At the evGW0@r²SCAN level, Au2ZnSiS3Se in Cm shows a calculated electronic band gap of 1.92 eV.

According to HSE06, Br8 Ce1 in C2/c has a calculated electronic band gap of 1.58 eV.

According to HSE06, Ba1 F6 S1 in C2 has a calculated electronic band gap of 5.99 eV.

At the r2SCAN level, K2 S4 Sr1 Zn2 (010) in C2/m (8.0 Å thin film) shows a calculated electronic band gap of 1.89 eV.